DFT (r2SCAN) predicts that orthorhombic SrYAgSSe2 in Cmcm, #63 has a volume of the unit cell of 591.1 Å³ and a number of atoms in the cell of 24.
DFT (PBEsol) predicts that tetragonal Sr2TiSnO6 in P4/mmm, #123 has a cell volume (Z = 1) of 125.9 Å³ and a volume per atom of 12.59 Å³.
revTPSS predicts that tetragonal mercury indium selenide in P-42m, #111 has a cell volume of 204.9 Å³, a number of atoms in the cell of 7 and a volume per atom of 29.27 Å³.
r²SCAN+rVV10 predicts that Be4OI6 in R3 has a cell volume V (hexagonal axes) of 1002 Å³ and a number of atoms in the cell of 33.
r²SCAN+rVV10 predicts that rhombohedral Ge2Te3 in R-3, #148 has a unit cell volume (hexagonal axes, 30 atoms) of 1007 Å³ and a volume per atom of 33.56 Å³.
DFT (r2SCAN) predicts that monoclinic RbGaP in C2/m, #12 has a conventional cell volume of 306.8 Å³ and a number of atoms in the cell of 12.
SevenNet-0+D3(BJ) (machine-learned potential) predicts that rhombohedral WSTe in R3m, #160 has a unit-cell volume (hexagonal axes, Z = 3) of 187.2 Å³.
SevenNet-0 (machine-learned potential) predicts that SrAuO2 in Cmmm has a unit-cell volume of 260.5 Å³ and a number of formula units Z of 4.
DFT (r2SCAN) gives tetragonal Ba2YBiO6 in I4/m, #87 a unit-cell volume of 317.2 Å³, a number of atoms in the cell of 20 and a volume per atom of 15.86 Å³.
r²SCAN+U predicts that CoFe2O4 in Imma has a unit cell volume of 296.2 Å³, a number of formula units Z of 4 and a volume per atom of 10.58 Å³.
r²SCAN+rVV10 predicts that orthorhombic RbLiPuTe3 in Cmcm, #63 has a conventional cell volume of 815.3 Å³ and a number of formula units Z of 4.
r²SCAN+rVV10 predicts that trigonal SnB6Se8 in P-3m1, #164 has a cell volume V of 271.5 Å³ and a number of atoms in the cell of 15.
r²SCAN+rVV10 predicts that orthorhombic Zr2Sc4CoBi2 in Amm2, #38 has a unit cell volume of 395.4 Å³ and a number of formula units Z of 2.
DFT (PBEsol) gives orthorhombic aluminium tantalate in Pnc2, #30 a unit-cell volume (Z = 2) of 121.2 Å³ and a volume per atom of 10.10 Å³.
DFT (LDA) gives trigonal Zn2SeTe in P3m1, #156 a cell volume V of 292.6 Å³, a number of atoms in the cell of 12 and a volume per atom of 24.39 Å³.
DFT (r2SCAN) gives Ag2CO3 in Pm a volume of the unit cell (Z = 1) of 78.00 Å³.
DFT (PBE) gives LuIrF6 in R-3 a unit cell volume (hexagonal axes) of 397.0 Å³, a number of formula units Z of 3 and a volume per atom of 16.54 Å³.
hybrid DFT (HSE06) predicts that Ca17PbO18 in P4/mmm has a volume of the conventional unit cell (Z = 1) of 505.8 Å³.
r²SCAN+U+rVV10 predicts that rhombohedral Mn3In2Cl8 in R-3m, #166 has a unit cell volume (hexagonal axes) of 1064 Å³ and a number of formula units Z of 3.
DFT (r2SCAN) predicts that tetragonal K5Te3 in I4/m, #87 has a unit cell volume of 1219 Å³, a number of atoms in the cell of 32 and a volume per atom of 38.09 Å³.
PET-MAD-S 1.6 (machine-learned potential) gives orthorhombic KLiTa2O6 in Pmm2, #25 a unit cell volume of 126.1 Å³ and a number of atoms in the cell of 10.
DFT (r2SCAN) predicts that monoclinic Al4AsN3 in Cm, #8 has a conventional cell volume (Z = 2) of 207.9 Å³.
r²SCAN+rVV10 gives CuSn2Bi3 in P4bm a unit-cell volume of 654.5 Å³ and a number of atoms in the cell of 24.
PET-OMat-S (machine-learned potential) predicts that tetragonal CaAu2Si2 in I4/mmm, #139 has a volume of the conventional unit cell of 193.7 Å³ and a number of formula units Z of 2.
DFT (r2SCAN) gives trigonal InGaP2 in P3m1, #156 a unit-cell volume of 91.87 Å³, a number of atoms in the cell of 4 and a volume per atom of 22.97 Å³.
DFT (r2SCAN) gives cubic PmPd2In in Fm-3m, #225 a volume of the unit cell (Z = 4) of 322.4 Å³.
r²SCAN+rVV10 predicts that Cu2Mo(NH3)4(CN)8 in Fdd2 has a conventional cell volume of 3282 Å³ and a number of formula units Z of 8.
DFT (r2SCAN) predicts that ErMgGa3 in Cmcm has a cell volume (20 atoms) of 402.4 Å³.
DFT (PBE) gives monoclinic FeHfTa4O13 in Cm, #8 a unit cell volume (38 atoms) of 534.3 Å³.
DFT (r2SCAN) gives δ-Ni5Ga3 a volume of the unit cell of 184.0 Å³ and a number of formula units Z of 2.
r²SCAN+rVV10 predicts that rhombohedral SnGe3Te4 in R3m, #160 has a cell volume V (hexagonal axes, 24 atoms) of 691.4 Å³.
r²SCAN+rVV10 gives orthorhombic Ca5Mn3O8 in F222, #22 a volume of the unit cell (64 atoms) of 798.1 Å³.